DFT results

At the r2SCAN+rVV10 level, Y₆InTe₅ in C2/m, no. 12 shows a conventional cell volume (24 atoms) of 702.0 Å³.
At the DFT-r2SCAN level, MnN in P4/mmm shows a cell volume V (26 atoms) of 262.6 Å³.
According to DFT-PBEsol, TmPt2 in Fd-3m has a cell volume (24 atoms) of 428.9 Å³ and a volume per atom of 17.87 Å³.
According to r2SCAN+rVV10, C₂₂H₁₈Ag₄N₄O₈ in P-1, no. 2 has a unit cell volume of 535.4 Å³, a number of atoms in the cell of 56 and a volume per atom of 9.560 Å³.
At the DFT-r2SCAN level, SiPN₃ in Cm, no. 8 shows a cell volume of 220.8 Å³, a number of formula units Z of 4 and a volume per atom of 11.04 Å³.
At the TM level, rock-salt YN in Fm-3m, no. 225 shows a cell volume (Z = 4) of 116.7 Å³ and a volume per atom of 14.59 Å³.
At the DFT-r2SCAN level, PbHgSeTe in R3m, no. 160 shows a volume of the conventional unit cell (hexagonal axes) of 360.1 Å³ and a number of atoms in the cell of 12.
According to DFT-r2SCAN, KAlSCl₂ in Ima2, no. 46 has a unit cell volume of 566.6 Å³ and a number of atoms in the cell of 20.
According to MS1, Mg₅Se₂Te₃ in R3m, no. 160 has a unit cell volume (hexagonal axes, 30 atoms) of 930.8 Å³ and a volume per atom of 31.03 Å³.
At the DFT-PBEsol level, SrSb₂O₂(CO₃)₂ in Ccc2, no. 37 shows a conventional cell volume (Z = 4) of 670.3 Å³.
At the TPSS level, NbCu₂ in P6/mmm, no. 191 shows a unit cell volume (3 atoms) of 40.64 Å³.
According to DFT-PBEsol, Co₂Ni₂CuRu₂ in Pm, no. 6 has a cell volume V of 161.4 Å³ and a number of atoms in the cell of 14.
At the DFT-r2SCAN level, Fe₂Ga₅Si in Pnnm, no. 58 shows a conventional cell volume of 244.2 Å³ and a number of formula units Z of 2.
At the DFT-r2SCAN level, AgAsF₆ in R-3, no. 148 shows a conventional cell volume (hexagonal axes, 24 atoms) of 336.0 Å³ and a volume per atom of 14.00 Å³.
At the DFT-PBEsol level, Ta₂CrMo in P4/mmm, no. 123 shows a volume of the conventional unit cell (Z = 1) of 61.61 Å³.
At the DFT-r2SCAN level, Nb2MoZn6 in P3m1 shows a volume of the conventional unit cell of 1033 Å³, a number of atoms in the cell of 72 and a volume per atom of 14.35 Å³.
At the DFT-PBE level, SrAl₂HfO₆ in P4/mmm, no. 123 shows a conventional cell volume (Z = 1) of 103.1 Å³.
According to PBE+U, TlNiF₆ in P-1, no. 2 has a volume of the conventional unit cell (Z = 1) of 113.5 Å³ and a volume per atom of 14.19 Å³.
At the PET-OMat-S (machine-learned potential) level, NbIr₃ in P6₃/mmc, no. 194 shows a volume of the conventional unit cell of 121.5 Å³ and a number of atoms in the cell of 8.
At the DFT-PBEsol level, BaSrSTe in R3m, no. 160 shows a unit cell volume (hexagonal axes, 12 atoms) of 404.0 Å³ and a volume per atom of 33.67 Å³.
According to r2SCAN+rVV10, CdAlGeAs₃ in Cc, no. 9 has a volume of the unit cell (Z = 4) of 580.3 Å³.
According to DFT-r2SCAN, Pd₆BeSb₂ in P-62m, no. 189 has a conventional cell volume of 141.4 Å³ and a number of atoms in the cell of 9.
At the DFT-PBE level, CuCoNi₂ in F-43m, no. 216 shows a volume of the unit cell (Z = 4) of 179.5 Å³.
According to DFT-r2SCAN, Mg₂Hf₂Sc in I4/mmm, no. 139 has a unit cell volume (10 atoms) of 221.9 Å³ and a volume per atom of 22.19 Å³.